Formula & Symmetry & Case & Functional & Remark & Enthalpy of formation [eV/atom] \\
\hline
RhNi$_3$Ca$_2$ & R$\bar{3}$m & - & PBEsol & - & -0.26 \\
CdNa$_3$SbSe$_4$ & P2$_1$/c & - & r²SCAN+rVV10 & - & -0.94 \\
Pd2RuTe2 & Ibam & - & r²SCAN & - & -0.26 \\
BaMnZnP & P4/nmm & - & r²SCAN+rVV10 & - & -0.65 \\
Ca3Cu2O4Cl2 & I4/mmm & - & r²SCAN & - & -2.23 \\
AlIrMo$_4$Nb$_2$ & Pm & - & LDA & doubtful: it includes the strain energy of another functional's geometry & -0.21 \\
GaMg$_2$Sr$_2$ & C2/c & - & r²SCAN & - & -0.21 \\
BiLa$_3$S$_6$ & P2$_1$/m & - & r²SCAN & - & -1.98 \\
ZrTiNb3 & Cmcm & - & r²SCAN & - & 0.11 \\
MnCa$_2$O$_4$ & I4/mmm & - & r²SCAN & - & -2.80 \\
VTa$_3$O$_8$ & I$\bar{4}$2m & - & HSE06 & - & -2.62 \\
Ti$_2$HfN$_3$ & P$\bar{3}$m1 & - & r²SCAN & - & -1.92 \\
PbRb$_2$BrI$_3$ & Immm & - & LDA & doubtful: it includes the strain energy of another functional's geometry & -1.40 \\
Ca$_4$As$_2$ClI & R$\bar{3}$m & R$\bar{3}$m atomic arrangement with 20% mixed pairs & r²SCAN & - & -1.62 \\
Cs3Nb2AsSe11 & Cc & - & r²SCAN+D4 & - & -0.89 \\
TiTaAl6 & P4/mmm & - & r²SCAN & - & -0.40 \\